Simulation summary

r²SCAN run on ScAs3O9 [Cc, No. 9] finished: vibrational entropy at 50 K = 22 J/(mol K), vibrational entropy at 100 K = 70 J/(mol K), vibrational entropy at 200 K = 170 J/(mol K), vibrational entropy at 298 K = 254 J/(mol K), vibrational entropy at 600 K = 438 J/(mol K), vibrational entropy at 1000 K = 593 J/(mol K)
r²SCAN run on Pt2AuS4 [P2/m] finished: molar heat capacity at constant volume at 50 K = 44.8 J/(mol K), molar heat capacity at constant volume at 100 K = 86.1 J/(mol K), molar heat capacity at constant volume at 200 K = 137.9 J/(mol K), molar heat capacity at constant volume at 298 K = 155.4 J/(mol K), molar heat capacity at constant volume at 600 K = 169.4 J/(mol K), molar heat capacity at constant volume at 1000 K = 172.9 J/(mol K)
r²SCAN run on Na3SbO4 [P2/c, No. 13] finished: vibrational entropy at 50 K = 8.8 J/(mol K), vibrational entropy at 100 K = 37.6 J/(mol K), vibrational entropy at 200 K = 104.8 J/(mol K), vibrational entropy at 298 K = 162.4 J/(mol K), vibrational entropy at 600 K = 285.6 J/(mol K), vibrational entropy at 1000 K = 384.0 J/(mol K)
r²SCAN run on Sr3MgO [Pm-3m, No. 221] finished: lowest Γ-point phonon frequency excluding acoustic modes (imaginary reported as negative) = 90.64 1/cm, orientation-averaged linear thermal expansion coefficient α_L(300 K) = 22.69 ppm/°C, Grüneisen coefficient at a temperature of 300 K = 1.722, molar heat capacity at constant pressure and 300 K = 126.55 J/(mol K), entropy S at T = 298.15 K = 200.15 J/(mol K)
PBEsol+DMFT run on Nb2RuZn [P4/mmm] finished: Sommerfeld coefficient = 7.432 mJ/(mol K²)
r2SCAN, harmonic, at constant volume run on TiNi4P2 [P4_2/mnm, No. 136] finished: harmonic heat capacity at 298 K by r2SCAN = 154.0 J/(mol K)
r²SCAN run on Sc2MgGa [Fm-3m, No. 225] finished: E_hull = 47 meV per atom, E_coh per atom = 3.52 eV per atom, DOS at E_F = 0.65 per eV per atom, bare linear specific-heat coefficient γ_b = 6.12 mJ/(mol K²), volumetric mass density = 3.78 g/cm³
PBEsol+DMFT run on La18Ir3Co2Ni [P-1, No. 2] finished: Sommerfeld coefficient = 48.46 mJ/(mol K²)
PBEsol+DMFT run on Ni6AlTe2 [I4mm, No. 107] finished: Sommerfeld coefficient = 14.769 mJ/(mol K²)
r2SCAN+rVV10 run on PtF4 [P2/c, No. 13] finished: molar heat capacity at constant volume at 50 K = 23.5 J/(mol K), molar heat capacity at constant volume at 100 K = 48.5 J/(mol K), molar heat capacity at constant volume at 200 K = 81.0 J/(mol K), molar heat capacity at constant volume at 298 K = 98.5 J/(mol K), molar heat capacity at constant volume at 600 K = 116.5 J/(mol K), molar heat capacity at constant volume at 1000 K = 121.5 J/(mol K)
PBEsol+DMFT run on MgZrPdCd [F-43m] finished: Sommerfeld coefficient = 4.340 mJ/(mol K²)
r2SCAN+rVV10 run on CsRhUSe3 [Cmcm, No. 63] finished: E_hull = 29 meV per atom, E_coh per atom = 4.69 eV per atom, DOS at E_F = 0.33 per eV per atom, bare linear specific-heat coefficient γ_b = 4.68 mJ/(mol K²), volumetric mass density = 7.16 g/cm³, ΔE_f with SOC = -1.246 eV per atom